First-principles data

Calculations on electrons in Ba7Pd(BO3)6 (R-3) with HSE06 + SOC (remark: The electrons are so heavy that they may hop rather than move in bands, which the calculation assumes) yield an absolute Seebeck coefficient S(T = 900 K) at doping level N = 1e+18 cm⁻³ of -782 uV/K, an absolute Seebeck coefficient S(T = 900 K) at doping level N = 1e+19 cm⁻³ of -584 uV/K, an absolute Seebeck coefficient S(T = 900 K) at doping level N = 1e+20 cm⁻³ of -385 uV/K and an absolute Seebeck coefficient S(T = 900 K) at doping level N = 1e+21 cm⁻³ of -177 uV/K. Calculations on hole carriers in Ba₄Sn₂O (#11) with HSE06 + SOC yield an absolute Seebeck coefficient S(T = 900 K) at doping level N = 1e+18 cm⁻³ of -23 uV/K, an absolute Seebeck coefficient S(T = 900 K) at doping level N = 1e+19 cm⁻³ of -20 uV/K, an absolute Seebeck coefficient S(T = 900 K) at doping level N = 1e+20 cm⁻³ of 10 uV/K and an absolute Seebeck coefficient S(T = 900 K) at doping level N = 1e+21 cm⁻³ of 32 uV/K. With HSE06 + SOC, we obtain for mobile electrons in Zn₂SnSiN₄ (#82) an absolute Seebeck coefficient S(T = 900 K) at doping level N = 1e+18 cm⁻³ of -454 uV/K, an absolute Seebeck coefficient S(T = 900 K) at doping level N = 1e+19 cm⁻³ of -261 uV/K and an absolute Seebeck coefficient S(T = 900 K) at doping level N = 1e+20 cm⁻³ of -100 uV/K. Calculations on mobile electrons in Ba₆Ge₂NF (#14) with r2SCAN + SOC (remark: The undoped crystal's own electrons and holes change the coefficient by 10 μV/K or more up to 10¹⁸ per cm³ at 600 K and up to 10¹⁹ at 900 K, and the second set's often at heavier doping and lower temperature too. Those values hang on the gap, and on giving electrons and holes the same relaxation time. r2SCAN usually makes a gap too narrow. HSE06 gives these bands a gap of 0.78 eV) yield an absolute Seebeck coefficient S(T = 900 K) at doping level N = 1e+18 cm⁻³ of -66 uV/K, an absolute Seebeck coefficient S(T = 900 K) at doping level N = 1e+19 cm⁻³ of -297 uV/K, an absolute Seebeck coefficient S(T = 900 K) at doping level N = 1e+20 cm⁻³ of -249 uV/K and an absolute Seebeck coefficient S(T = 900 K) at doping level N = 1e+21 cm⁻³ of -117 uV/K.